Computed values

cobalt tellurite (Pbca); r2SCAN; magnetic moment: 0.00 μB per formula unit
MgNiCo$_{3}$O$_{8}$ (R3m); r2SCAN+U (remark: the magnetic order is undecided); magnetic moment: 0.00 μB per formula unit
Sr2Ca2Co3F14 (P-62m); PBE+U (remark: another spin order may be lower); magnetic moment: 3.00 μB per formula unit
thorium oxytelluride (P4/nmm); r2SCAN; magnetic moment: 0.00 μB per formula unit